Calculated properties

| compound | space group | system | theory | remark | result |
|---|---|---|---|---|---|
| Al₄MnPd₅ | No. 123 | - | HSE06 | not the ground state | calculated VBM–CBM gap 0.00 eV |
| C6H16I4N2Pb | P21/c | - | HSE06 | - | calculated VBM–CBM gap 2.90 eV |
| LaNb₆Sn₆ | No. 71 | - | r²SCAN | - | d_NN(Nb–Sn) 2.90 angstrom; nearest-neighbour Nb–Nb distance 2.91 angstrom; d_NN(La–Sn) 3.23 angstrom |
| SbP3O9 | Cc | - | r²SCAN | - | E_form -2.10 eV per atom |
| CaMg₂Zn₂In₂ | No. 166 | - | r²SCAN | - | 450 nm reflectance 62 %; 550 nm reflectance 60 %; 633 nm reflectance 61 %; 650 nm reflectance 61 % |
| Fm-3m TbTe(100) on Pm-3m PbTiO3(100) | - | - | r²SCAN+rVV10 | - | minimum interfacial distance 2.26 angstrom; interface dipole (ID) -0.361 eV |
| hexagonal Sr(0001) grown on rhombohedral ZrCl₂(0001) | - | - | r²SCAN+rVV10 | - | minimum interfacial distance 3.02 angstrom; interface dipole (ID) -0.88 eV |
| BaSm2PtO5 | P4/mbm | Ba vacancy | r²SCAN with HSE06 band edges | further charges may be stable | zero-phonon line energy E_ZPL for capture of an electron by the defect with charge -1 3.06 eV; structural relaxation energy after a defect of charge -1 captures an electron 0.71 eV; mean phonon energy E_ph for capture of an electron by the -1 charge state 72 meV; lower bound to the Huang-Rhys S factor for electron capture at a centre in charge state -1 9.8; classical activation energy for non-radiative electron capture by a centre of charge -1 1.95 eV; photoluminescence peak energy for radiative recombination of a conduction-band electron with the defect in charge state -1 2.35 eV |
| NbNiGa | F-43m | - | r²SCAN | signs depend on the cell's orientation | piezoelectric constant e14 0.12 C/m² |
| BiPdSe | No. 198 | - | r²SCAN | - | d_NN(Pd–Se) 2.65 angstrom; d_NN(Bi–Pd) 2.75 angstrom |
| Bi₃SbO₇ | No. 2 | - | r²SCAN shifted to the HSE06 gap | - | index of refraction at 23° to the a-axis for a wavelength of 589 nm 2.29; refractive index for 589 nm light polarised at an angle of 42° to the b-axis 2.34; refractive index at 4° from [001] at a wavelength of 589 nm 2.38 |
| Y₄Rh | No. 6 | - | r²SCAN | - | μ_0M_s 0.073 T; degree of spin polarisation at the Fermi energy 3 % |
| Mo₃Co₂Ni | No. 187 | - | SevenNet-0 (machine-learned potential) | - | lowest optical phonon frequency at Γ (imaginary shown as negative) 59.45 1/cm |
| Cr5Ge3 | I4/mcm | dilute Nb solute | r²SCAN | it replaces Cr; with a chemical potential of -0.02 eV for the replaced atom | dissolution energy from the elemental solute -0.78 eV |
| AgS₂O₆F₂ | No. 2 | - | r²SCAN+rVV10 | - | average Bader volume of Ag 15.2 Å^3; average Bader volume of S 3.7 Å^3; average Bader volume of O 15.7 Å^3; average Bader volume of F 14.9 Å^3 |
| Hf2Ru | P-3m1 | - | TPSS | doubtful: it includes the strain energy of another functional's geometry | E_form -0.33 eV per atom |
| BeGeN2 | Pna21 | - | r²SCAN shifted to the HSE06 gap | - | static refractive index n(0) 2.15; high-frequency dielectric constant 4.64; index of refraction n for 589 nm light 2.19; optical anisotropy Δn in the long-wavelength limit 0.033; birefringence Δn at 589 nm 0.036; Abbe number V_d 43 |
| SrIrF6 | P-1 | - | r²SCAN shifted to the HSE06 gap | - | static refractive index n(0) 1.68; high-frequency dielectric constant 2.83; index of refraction n for 589 nm light 1.76; optical anisotropy Δn in the long-wavelength limit 0.095; birefringence Δn at 589 nm 0.149; direct absorption onset at α = 1 μm⁻¹ 2.23 eV |
| Mg2B2C | C2/m | - | PBEsol | - | electronic DOS in a window of about ±0.4 eV centered on the Fermi energy 0.150 states/eV per atom; Voigt–Reuss–Hill shear modulus 21.69 GPa; VRH-averaged elastic modulus E 59.25 GPa; highest Γ-point phonon frequency of the simulation cell 1525 1/cm; polycrystalline Poisson's ratio ν (Hill average) 0.365; speed of sound (longitudinal, polycrystalline) 7.008 km/s |
| Sc₄TiN₄ | No. 87 | - | r²SCAN+DMFT at 600 K with a fixed double counting, paramagnetic | - | E_g (DMFT, paramagnetic) 0.0 eV; DMFT mass enhancement 1/Z 1.13; γ_DMFT per f.u. 7.4 mJ/(mol K²); maximum DMFT instantaneous local moment √⟨m_z²⟩ 1.47 μ_B; largest long-lived local moment of the paramagnet along a single axis from dynamical mean-field theory 0.20 μ_B |
| Al₂Te₅ | No. 12 | - | r²SCAN+rVV10 | - | shear modulus of elasticity 13.5 GPa; Young's modulus (Y) 33.0 GPa; Poisson's ratio (μ) 0.22; theoretical density 5.05 g/cm^3; K 17.8 GPa; universal anisotropy index (5G_V/G_R + K_V/K_R − 6) 1.4 |
| ZrFe | Pm-3m | - | r²SCAN + spin-orbit coupling | - | μ_orb of Fe (spins ∥ c) 0.022 μ_B |
| Ti₂Mo₂C₃ | No. 12 | - | r²SCAN | metallic, and in good metals electrons carry most of the heat | Pugh's ductility index (B/G) 1.52; speed of longitudinal sound waves 8.11 km/s; shear-wave speed c_s 4.80 km/s; Debye sound velocity v_D 5.32 km/s; Debye temperature (Θ_D) 706 K; minimum lattice thermal conductivity κ_min 2.0 W/(m K) |
| CaGaAsO | No. 186 | - | SevenNet-0 (machine-learned potential) | - | volume 19.7 Å^3/atom |